Compound & Symmetry & Method & Result \\
\hline
Pb2STe & Pmm2 & MACE-MPA-0 (machine-learned potential) & cell volume V 130.3 Å³; number of atoms in the cell 4; volume per atom 32.57 Å³ \\
AgCl & P63mc & PBEsol & unit cell volume 101.7 Å³; number of atoms in the cell 4 \\